Computed values

r2SCAN+rVV10 run on spinel CdCr2Se4 [Fd-3m] finished: cell volume (56 atoms) = 1246 Å³, volume per atom = 22.25 Å³
DFT (PBEsol) run on Cu2AuAg6Sn3 [C2/m] finished: cell volume = 415.6 Å³, number of formula units Z = 2
SevenNet-l3i5+D3(BJ) (machine-learned potential) run on CaBiSe2F [P4/nmm] finished: cell volume = 233.2 Å³, number of atoms in the cell = 10
DFT (PBEsol) run on zirconium sulfocarbide MAX phase [P63/mmc] finished: cell volume (8 atoms) = 120.4 Å³, volume per atom = 15.05 Å³
DFT (r2SCAN) run on K3TaSeTe3 [R3m] finished: cell volume (hexagonal axes, Z = 3) = 915.0 Å³
HSE03 run on RbCu4P3 [R-3m] finished: cell volume (hexagonal axes, 24 atoms) = 437.8 Å³
DFT (PBEsol) run on Sr3Au6Zn3AlGa2 [F222] finished: cell volume (Z = 4) = 1262 Å³, volume per atom = 21.04 Å³
PET-OMAD-S (machine-learned potential) run on In6GaAlAs8 [Pm] finished: cell volume = 430.1 Å³, number of atoms in the cell = 16
PBE+rVV10L run on fcc gold finished: cell volume (4 atoms) = 70.58 Å³, volume per atom = 17.64 Å³
r2SCAN+rVV10 run on RbDyZnTe3 [Cmcm] finished: cell volume = 807.4 Å³, number of atoms in the cell = 24, volume per atom = 33.64 Å³
hybrid DFT (HSE06) run on TiMoHfO9 [P4mm] (remark: doubtful: it relaxed to a cell whose proportions differ from the given one's by over 8%) finished: cell volume = 191.7 Å³, number of atoms in the cell = 12
DFT (r2SCAN) run on Al [P6/mmm] finished: cell volume = 49.42 Å³, number of atoms in the cell = 3